First-principles data

ZnSr₄O₅ in I4, tetragonal was studied in r²SCAN, where its volume of the unit cell equals 317.2 Å³ and its number of formula units Z equals 2.
Within r2SCAN+rVV10, ZrSe₂ in R3̄m, rhombohedral is found to have a volume of the unit cell (hexagonal axes) of 237.1 Å³ and a number of atoms in the cell of 9.
Within r²SCAN, In₂Ag₃Ca₂ in C2/m, monoclinic is found to have a volume of the unit cell (14 atoms) of 337.0 Å³ and a volume per atom of 24.07 Å³.
Within r2SCAN+D3(BJ), In3AlNSb3 in Amm2 is found to have a volume of the unit cell of 442.2 Å³ and a number of atoms in the cell of 16.
Within HSEsol, Sr5O2(AsO4)2 in P21 is found to have a volume of the unit cell (34 atoms) of 542.0 Å³ and a volume per atom of 15.94 Å³.
Pt₅MgAs in P4/mmm, tetragonal was studied in HSE06, where its volume of the unit cell equals 110.1 Å³ and its number of formula units Z equals 1.
NiPtAl2 in I-4m2 was studied in PBEsol, where its volume of the unit cell equals 105.2 Å³ and its number of formula units Z equals 2.
Within r2SCAN+rVV10, Al₃Mn₂ in I4/mmm, tetragonal is found to have a volume of the unit cell (Z = 2) of 141.0 Å³.
Al₂YBN₄ in Pm, monoclinic was studied in PBE, where its volume of the unit cell equals 89.94 Å³ and its number of atoms in the cell equals 8.
InHg3O2 in Pmma was studied in MACE-MPA-0 (machine-learned potential), where its volume of the unit cell equals 261.1 Å³ and its number of formula units Z equals 2.
Fe2CoPtB4 in Pm was studied in PBEsol, where its volume of the unit cell (Z = 1) equals 66.88 Å³.
Within r2SCAN+rVV10, In7AlSb8 in F-43m is found to have a volume of the unit cell of 2170 Å³, a number of formula units Z of 4 and a volume per atom of 33.91 Å³.
Within LDA, TiP-type HfAs is found to have a volume of the unit cell (8 atoms) of 151.1 Å³.
NaIBr2 in P63/mmc was studied in PBEsol, where its volume of the unit cell equals 296.9 Å³, its number of formula units Z equals 2 and its volume per atom equals 37.12 Å³.
Fe₂K₄Cs₂O₅ in C2/m, monoclinic was studied in r2SCAN+U, where its volume of the unit cell (Z = 2) equals 551.5 Å³.
YCaSe₂F in P4/nmm, tetragonal was studied in PET-MAD-S 1.6 (machine-learned potential), where its volume of the unit cell (Z = 2) equals 228.4 Å³.
Within r²SCAN, Lu₂Sr₂O₅ in P2₁/m, monoclinic is found to have a volume of the unit cell (Z = 2) of 267.1 Å³.
B2 RuGa in Pm-3m was studied in LDA, where its volume of the unit cell (2 atoms) equals 26.19 Å³.
GaN in P6₃/mmc, hexagonal was studied in PBE, where its volume of the unit cell (4 atoms) equals 39.87 Å³.
Within PET-OMat-S (machine-learned potential), NiPtAl in I4mm is found to have a volume of the unit cell of 79.28 Å³, a number of formula units Z of 2 and a volume per atom of 13.21 Å³.
Within r²SCAN, TiNbRu3Ga in Amm2 is found to have a volume of the unit cell of 174.7 Å³, a number of formula units Z of 2 and a volume per atom of 14.56 Å³.
Ca₄PSe₂Cl in I4/mmm, tetragonal was studied in r²SCAN, where its volume of the unit cell (Z = 2) equals 410.6 Å³.
AgSc3As2Se2 in P-4m2 was studied in r²SCAN, where its volume of the unit cell (Z = 1) equals 223.1 Å³.
SnTl₄S₃ in I4cm, tetragonal was studied in r2SCAN+rVV10, where its volume of the unit cell equals 862.1 Å³ and its number of atoms in the cell equals 32.
CsAs₄N₃O₆ in P6/mmm, hexagonal was studied in PBEsol, where its volume of the unit cell equals 247.1 Å³ and its number of formula units Z equals 1.
Within r²SCAN, smithsonite (ZnCO₃) is found to have a volume of the unit cell (hexagonal axes, 30 atoms) of 280.2 Å³ and a volume per atom of 9.340 Å³.
Within r²SCAN, Fe2Pd7 in C2/m is found to have a volume of the unit cell of 261.0 Å³ and a number of formula units Z of 2.
GeCN₂O in P2₁, monoclinic was studied in PBEsol, where its volume of the unit cell equals 95.38 Å³ and its number of formula units Z equals 2.
Ba5In3 in I4/mcm was studied in r2SCAN+rVV10, where its volume of the unit cell (Z = 4) equals 1436 Å³ and its volume per atom equals 44.88 Å³.
Within r²SCAN, CaSc2O4 in Pnma is found to have a volume of the unit cell of 328.7 Å³ and a number of atoms in the cell of 28.
Within PET-MAD-S 1.6 (machine-learned potential), Zn3SeTe2 in P3m1 is found to have a volume of the unit cell (Z = 1) of 159.4 Å³.
Within r2SCAN+rVV10, CuTlTe in Pnma, orthorhombic is found to have a volume of the unit cell (12 atoms) of 289.7 Å³ and a volume per atom of 24.14 Å³.